| Compound | Symmetry | System | Theory | Result |
|---|---|---|---|---|
| WSSe | Pnnm | isolated sheet, 2-layer slab | r2SCAN+D3(BJ) | cleaving energy 0.5 J m-2 |
| LaPtP | P6<sub>3</sub>/mmc | - | r²SCAN | partial DOS of La 5d states at E<sub>F</sub> per eV and La atom 0.45; partial DOS of La 4f states at E<sub>F</sub> per eV and La atom 0.047; partial DOS of Pt 5d states at E<sub>F</sub> per eV and Pt atom 0.10; partial DOS of P 3p states at E<sub>F</sub> per eV and P atom 0.12 |